Calculated properties

Within r2SCAN+rVV10 with HSE06 band edges, Fm3̄m CeO₂(111)/C2/c Bi₂Ti₄O₁₁(201) is found to have a valence band step from Bi₂Ti₄O₁₁ to CeO₂ of 0.06 eV and a conduction band step from Bi₂Ti₄O₁₁ to CeO₂ of -0.01 eV. triclinic Sc₃CoPt in P1̄, No. 2 was studied in DFT-r2SCAN, where its mean Sc Bader volume equals 11.8 Å³, its mean Co Bader volume equals 23.1 Å³ and its mean Pt Bader volume equals 33.4 Å³.